ordered Sr0.5Ca0.5NiP in #194 | a learned potential, harmonic, at constant volume, on a structure that the potential relaxed and DFT didn't | harmonic phonon heat capacity at 298 K calculated with a machine-learned potential: 69.0 J/(mol K)
BaAuHS in #160, element: Ba | a learned potential, harmonic, at constant volume, on a structure that the potential relaxed and DFT didn't | harmonic phonon heat capacity at 298 K calculated with a machine-learned potential: 78.4 J/(mol K)
Re2Sb4O13 in P21/c | a learned potential, harmonic, at constant volume, on a structure that the potential relaxed and DFT didn't | harmonic phonon heat capacity at 298 K calculated with a machine-learned potential: 365 J/(mol K)
Li3MgCo4O8 in #166 | PET-OMat, harmonic, at constant volume, on a structure that the potential relaxed and DFT didn't | harmonic phonon heat capacity at 298 K calculated with a machine-learned potential: 304 J/(mol K)
Cs2Ba2Mg3(CO3)6 in #148 | a learned potential, harmonic, at constant volume, on a structure that the potential relaxed and DFT didn't | harmonic phonon heat capacity at 298 K calculated with a machine-learned potential: 499 J/(mol K)
ZrV2H3 in #9, element: H | a learned potential, harmonic, at constant volume, on a structure that the potential relaxed and DFT didn't | harmonic phonon heat capacity at 298 K calculated with a machine-learned potential: 74.4 J/(mol K)
Ta2Sn in #62, element: Sn | a learned potential, harmonic, at constant volume, on a structure that the potential relaxed and DFT didn't | harmonic phonon heat capacity at 298 K calculated with a machine-learned potential: 71.7 J/(mol K)
LaRe4Ge2 in #65, element: Ge | a learned potential, harmonic, at constant volume, on a structure that the potential relaxed and DFT didn't | harmonic phonon heat capacity at 298 K calculated with a machine-learned potential: 165.2 J/(mol K)
SnOH2Cl2 in #19 | a learned potential, harmonic, at constant volume, on a structure that the potential relaxed and DFT didn't | harmonic phonon heat capacity at 298 K calculated with a machine-learned potential: 109.8 J/(mol K)
BaRuSb3 in #107, element: Sb | a learned potential, harmonic, at constant volume, on a structure that the potential relaxed and DFT didn't | harmonic phonon heat capacity at 298 K calculated with a machine-learned potential: 120.5 J/(mol K)
HfH2Br2 in P-4m2, element: H | a learned potential, harmonic, at constant volume, on a structure that the potential relaxed and DFT didn't | harmonic phonon heat capacity at 298 K calculated with a machine-learned potential: 85.5 J/(mol K)
ordered Sr0.5Ca0.5I0.5Br1.5 in #4 | a learned potential, harmonic, at constant volume, on a structure that the potential relaxed and DFT didn't | harmonic phonon heat capacity at 298 K calculated with a machine-learned potential: 72.9 J/(mol K)
TiIrGe in Pnma, element: Ge | a learned potential, harmonic, at constant volume, on a structure that the potential relaxed and DFT didn't | harmonic phonon heat capacity at 298 K calculated with a machine-learned potential: 69.6 J/(mol K)
Cs2BIBr6 in C2/c | a learned potential, harmonic, at constant volume, on a structure that the potential relaxed and DFT didn't | harmonic phonon heat capacity at 298 K calculated with a machine-learned potential: 232 J/(mol K)
NaAuF4 in #127, element: Na | a learned potential, harmonic, at constant volume, on a structure that the potential relaxed and DFT didn't | harmonic phonon heat capacity at 298 K calculated with a machine-learned potential: 126.6 J/(mol K)
WTeO6 in #148, element: Te | a learned potential, harmonic, at constant volume, on a structure that the potential relaxed and DFT didn't | harmonic phonon heat capacity at 298 K calculated with a machine-learned potential: 142.4 J/(mol K)
CsF in #194 | a learned potential, harmonic, at constant volume, on a structure that the potential relaxed and DFT didn't | harmonic phonon heat capacity at 298 K calculated with a machine-learned potential: 48.4 J/(mol K) [experiment: CsF (Fm-3m): heat capacity = 50.7 J/(mol K) (298 K)]
Na2LiPS4 in I-42m | a learned potential, harmonic, at constant volume, on a structure that the potential relaxed and DFT didn't | harmonic phonon heat capacity at 298 K calculated with a machine-learned potential: 173.6 J/(mol K)
BaPtSb in #194, element: Sb | a learned potential, harmonic, at constant volume, on a structure that the potential relaxed and DFT didn't | harmonic phonon heat capacity at 298 K calculated with a machine-learned potential: 73.2 J/(mol K)
CuTe2 in Pnnm | a learned potential, harmonic, at constant volume, on a structure that the potential relaxed and DFT didn't | harmonic phonon heat capacity at 298 K calculated with a machine-learned potential: 73.2 J/(mol K)
K2Pb2Hg4S7 in #113, element: K | a learned potential, harmonic, at constant volume, on a structure that the potential relaxed and DFT didn't | harmonic phonon heat capacity at 298 K calculated with a machine-learned potential: 357 J/(mol K)
Mg3Ni5Ga2H3 in #123, element: H | a learned potential, harmonic, at constant volume, on a structure that the potential relaxed and DFT didn't | harmonic phonon heat capacity at 298 K calculated with a machine-learned potential: 252 J/(mol K)
NbSiSb in #129, element: Sb | a learned potential, harmonic, at constant volume, on a structure that the potential relaxed and DFT didn't | harmonic phonon heat capacity at 298 K calculated with a machine-learned potential: 67.2 J/(mol K)
K3Nb3O6(BO3)2 in #157 | a learned potential, harmonic, at constant volume, on a structure that the potential relaxed and DFT didn't | harmonic phonon heat capacity at 298 K calculated with a machine-learned potential: 360 J/(mol K)